DFT results

- Ti₇Cr₆ intermetallic (R3̄m): SevenNet-l3i5 (machine-learned potential) unit-cell volume (hexagonal axes) 564.1 Å³, number of formula units Z 3
- RbSnGe2As3 (Pnma): r2SCAN volume of the conventional unit cell (28 atoms) 825.4 Å³
- Sc2Ni2In (P4/mbm): r2SCAN unit cell volume (10 atoms) 168.8 Å³
- CaN₂Cl₂ (C2/m): MACE-MPA-0+D3(BJ) (machine-learned potential) volume of the conventional unit cell (Z = 2) 270.9 Å³
- CsTl₂OCl (P4/mbm): PBEsol unit-cell volume (Z = 2) 287.5 Å³
- Tl₄Y₃InS₈ (thallium yttrium indium sulfide) (R3̄m): r2SCAN+rVV10 cell volume (hexagonal axes, 48 atoms) 1217 Å³
- Hf₃TiN (hafnium titanium nitride) (Amm2): r2SCAN volume of the unit cell 175.9 Å³, number of formula units Z 2
- LiNbO3-type ZnSnO3 (R3c): r2SCANh volume of the unit cell (hexagonal axes, Z = 6) 333.9 Å³
- CuGaSnSe₄ (copper gallium tin selenide) (I4̄): PBEsol cell volume V 340.0 Å³, number of atoms in the cell 14
- antiperovskite Ba3SnO (Pm-3m): SevenNet-l3i5 (machine-learned potential) cell volume V 168.3 Å³, number of formula units Z 1
- ScGeV2N2 (P63/mmc): r2SCAN cell volume (12 atoms) 141.2 Å³, volume per atom 11.77 Å³
- Ga₄B₄As₆BiSb (Pm): PET-OMAD-S (machine-learned potential) cell volume V 310.2 Å³, number of atoms in the cell 16, volume per atom 19.39 Å³
- CuInBi intermetallic (I4mm): LDA volume of the conventional unit cell 130.3 Å³, number of atoms in the cell 6
- Cs₂K₂TeSe (Imma): PBEsol unit-cell volume 1007 Å³, number of atoms in the cell 24
- In₈Bi₃P₅ (indium bismuth phosphide) (C2): PET-OMat-S (machine-learned potential) unit cell volume (Z = 2) 1052 Å³
- ZnGe₅P₂ (P4̄m2): r2SCAN unit-cell volume 171.2 Å³, number of formula units Z 1
- MnW₂O₇ (manganese tungsten oxide) (R3̄): PBE unit-cell volume (hexagonal axes) 652.8 Å³, number of formula units Z 3
- Ge2Sb2Te5 (Cm): SevenNet-0 (machine-learned potential) cell volume 587.6 Å³, number of atoms in the cell 18
- Cd2SiSeS3 (P1): HSE06 unit cell volume 170.5 Å³, number of atoms in the cell 7
- Ba₃Mg₃In₂Ga intermetallic (P6̄2m): SOGGA cell volume (Z = 1) 276.3 Å³
- BaAgAu₂Zn intermetallic (I4̄m2): HSE06 unit cell volume 241.6 Å³, number of formula units Z 2
- LaYRh₂In₄ intermetallic (C2/m): PBEsol unit-cell volume (32 atoms) 695.3 Å³
- ScAl₃O₆ (scandium aluminum oxide) (R32): r2SCAN unit-cell volume (hexagonal axes, 60 atoms) 555.6 Å³
- Ir3O6(O2) (P2/m): vdW-DF3-opt2 cell volume V 121.7 Å³, number of atoms in the cell 11
- NaCaLuH₆ (sodium calcium lutetium hydride) (P6̄): PBEsol cell volume V (Z = 1) 94.62 Å³
- Pb₃ZrTi₂O₉ (lead zirconium titanium oxide) (P4mm): PBEsol (remark: doubtful: it relaxed to a cell whose proportions differ from the given one's by over 8%) unit cell volume 197.1 Å³, number of formula units Z 1
- Ag₄Hg₃Sn₂Se₉ (silver mercury tin selenide) (P1): r2SCAN+rVV10 volume of the unit cell 484.7 Å³, number of formula units Z 1, volume per atom 26.93 Å³
- SbGa3P4 (I-42m): PBEsol cell volume V 355.3 Å³, number of atoms in the cell 16
- LaNi6P2 (Cmcm): r2SCAN unit cell volume 490.3 Å³, number of formula units Z 4
- Nb₃WPt₄Si₄ (niobium tungsten platinum silicide) (Pm): PBEsol unit cell volume (12 atoms) 178.4 Å³
- Lu₃Sc₃Ru₄Al₂ intermetallic (I4/mmm): PBEsol unit cell volume (Z = 2) 430.9 Å³, volume per atom 17.96 Å³
- Rh7Pd (Fm-3m): r2SCAN unit cell volume 443.5 Å³, number of atoms in the cell 32